Simulation summary

formula & space group & method & result \\
\hline
Mn2Ti Laves phase & - & hybrid DFT (HSE06) & total spin moment 0.08 μB/formula unit \\
PtNiBa2O6 & No. 225 & r2SCAN+U & magnetic moment per formula unit 4.0 μB \\